CsRbLi4I6 (C2/m) was studied in PET-MAD-S 1.6 (machine-learned potential), where its lowest optical phonon at the zone centre (negative if imaginary) equals -70.31 cm⁻¹.